Simulation summary

Q: What does r2SCAN+rVV10 give for C10H8Br2Cl2CuN2 (P2_1/c, monoclinic)?
A: The electric field gradient V_zz at Cl is 36.0 ×10²¹ V/m², the η_Q(Cl) is 0.10, the Cl quadrupolar coupling constant C_Q (absolute value) is 71.1 MHz and the highest nuclear quadrupole resonance frequency of chlorine is 35.6 MHz.

Task: estimate the r2SCAN+rVV10 result for KVOBr4 (C2, monoclinic).
Answer: electric field gradient V_zz at K -0.29 ×10²¹ V/m², η_Q(K) 0.63, K quadrupolar coupling constant C_Q (absolute value) 0.428 MHz, highest nuclear quadrupole resonance frequency of potassium 0.228 MHz, electric field gradient V_zz at V -3.65 ×10²¹ V/m² and η_Q(V) 0.41

Task: estimate the r2SCAN result for Tb2Mg (I4/mmm, tetragonal).
Answer: electric field gradient V_zz at Mg -0.08 ×10²¹ V/m², η_Q(Mg) 0.00, Mg quadrupolar coupling constant C_Q (absolute value) 0.401 MHz and highest nuclear quadrupole resonance frequency of magnesium 0.120 MHz

Q: What does r2SCAN give for Ca2NiAl4Si2 (I4/mmm, tetragonal)?
A: The electric field gradient V_zz at Ca is 0.92 ×10²¹ V/m², the η_Q(Ca) is 0.00, the Ca quadrupolar coupling constant C_Q (absolute value) is 0.904 MHz, the highest nuclear quadrupole resonance frequency of calcium is 0.194 MHz, the electric field gradient V_zz at Ni is -0.01 ×10²¹ V/m² and the electric field gradient V_zz at Al is 2.88 ×10²¹ V/m².

Task: estimate the r2SCAN result for HfTi5 (P-62m).
Answer: electric field gradient V_zz at Hf 12.4 ×10²¹ V/m², η_Q(Hf) 0.00, Hf quadrupolar coupling constant C_Q (absolute value) 1007 MHz and highest nuclear quadrupole resonance frequency of hafnium 216 MHz

Q: What does r2SCAN+rVV10 give for C6N2Se2S2Cl2 (P2_1/c, monoclinic)?
A: The electric field gradient V_zz at S is -18.8 ×10²¹ V/m², the η_Q(S) is 0.75, the S quadrupolar coupling constant C_Q (absolute value) is 31.5 MHz, the highest nuclear quadrupole resonance frequency of sulfur is 17.2 MHz, the electric field gradient V_zz at Cl is 35.5 ×10²¹ V/m² and the η_Q(Cl) is 0.09.

Task: estimate the r2SCAN result for Mo8Fe (I4/mmm).
Answer: electric field gradient V_zz at Fe -0.39 ×10²¹ V/m² and η_Q(Fe) 0.00

Q: What does r2SCAN give for Mg2Ni2Al (Immm)?
A: The electric field gradient V_zz at Mg is -1.13 ×10²¹ V/m², the η_Q(Mg) is 0.53, the Mg quadrupolar coupling constant C_Q (absolute value) is 5.43 MHz, the highest nuclear quadrupole resonance frequency of magnesium is 1.55 MHz, the electric field gradient V_zz at Ni is -3.55 ×10²¹ V/m² and the η_Q(Ni) is 0.61.

Task: estimate the r2SCAN result for PaMn2Si2C (P4/mmm).
Answer: electric field gradient V_zz at C 0.06 ×10²¹ V/m² and η_Q(C) 0.71

Q: What does r2SCAN+rVV10 give for RbPb2BiCl8 (P2/m, monoclinic)?
A: The electric field gradient V_zz at Bi is 6.00 ×10²¹ V/m², the η_Q(Bi) is 0.13, the Bi quadrupolar coupling constant C_Q (absolute value) is 61.3 MHz and the highest nuclear quadrupole resonance frequency of bismuth is 10.2 MHz.

Q: What does r2SCAN+rVV10 give for RbPaBr5 (C2/c, monoclinic)?
A: The electric field gradient V_zz at Rb is -2.32 ×10²¹ V/m², the η_Q(Rb) is 0.41, the Rb quadrupolar coupling constant C_Q (absolute value) is 7.48 MHz and the highest nuclear quadrupole resonance frequency of rubidium is 3.84 MHz.

Task: estimate the r2SCAN+rVV10 result for Y6RhSb2 (P-62m, hexagonal).
Answer: electric field gradient V_zz at Rh 10.9 ×10²¹ V/m², η_Q(Rh) 0.00, electric field gradient V_zz at Sb -2.83 ×10²¹ V/m², η_Q(Sb) 0.00, Sb quadrupolar coupling constant C_Q (absolute value) 37.1 MHz and highest nuclear quadrupole resonance frequency of antimony 11.1 MHz